band alignment in G0W0 (on r²SCAN's bands) gives the (001) facet of Cs10Mg7Zn3As10 (space group P-4m2, #115) a surface G0W0 ionization potential of 2.05 eV and an E_vac − E_CBM (G0W0, most stable face) of 0.52 eV.